Simulation summary

cubic Zr3HfN (space group Pm-3m), neutral V_Zr center, 40-atom supercell, referenced to the pure elements
functional: PET-OMAD-S (machine-learned potential)
E_f: 3.54 eV

Y2HgO4 (space group C2/m)
functional: r²SCAN
⟨q_Bader⟩(Y): 2.23 e
⟨q_Bader⟩(Hg): 0.86 e
⟨q_Bader⟩(O): -1.33 e